DFT results

r²SCAN predicts that Ho3GaS6 (Cmc21) has a bulk modulus of 72 GPa.

r²SCAN gives AuGeTe (P213) a bulk modulus of 78 GPa.

r2SCAN+rVV10 predicts that Sr2CdBr6 (P21/c) has a bulk modulus of 27 GPa.

r²SCAN predicts that BaZnAsO (P-3m1) has a bulk modulus of 65 GPa.

GGA-PBEsol gives TaAu3 (P-6m2) a bulk modulus of 181 GPa.

r²SCAN gives NaTiTaSi2O8(SO4) (Cc) a bulk modulus of 97 GPa.

rVV10 gives C9H7N3OTe (P-1) a bulk modulus of 14 GPa.

r²SCAN predicts that CoAg3Zn4 (P4/mmm) has a bulk modulus of 111 GPa.

r²SCAN gives ThPd2Ge2 (I4/mmm) a bulk modulus of 139 GPa.

r²SCAN gives NaLi7Cu4Pb2Sn2 (P-42m) a bulk modulus of 51 GPa.

MACE-MPA-0 (machine-learned potential) predicts that Zr4CoRh (P4/nmm) (superlattice, 2/2 stacking) has a bulk modulus of 143 GPa.

r²SCAN gives Ba5In4 (C2/m) a bulk modulus of 20 GPa.

r²SCAN predicts that Ca5Al2P6 (Pbam) has a bulk modulus of 63 GPa.

GGA-PBEsol gives TiNb2TaC4 (Pmm2) a bulk modulus of 314 GPa.

r²SCAN predicts that HfTiInC (P-3m1) has a bulk modulus of 137 GPa.

r2SCAN+rVV10 predicts that C12H10CuN2O6 (Cc) has a bulk modulus of 24 GPa.

r²SCAN gives Pb2MgUO6 (P21/c) a bulk modulus of 85 GPa.

EAM (force field) gives Ti3Mo2 (R-3m) a bulk modulus of 145 GPa.

r²SCAN gives Ta3NbGa2C2 (P3m1) a bulk modulus of 205 GPa.

HSE gives Y3OsZn2 (P4/mmm) a bulk modulus of 77 GPa.

r²SCAN predicts that Gd4Ni3C5 (C2/m) has a bulk modulus of 113 GPa.

r²SCAN gives ZnHfO3 (R3c) a bulk modulus of 184 GPa.

SevenNet-l3i5 (machine-learned potential) gives Mo4Cr3WMn4Si4 (P-43m) a bulk modulus of 336 GPa.

r2SCAN+rVV10 gives CuSe3Br (Pmna) a bulk modulus of 25 GPa.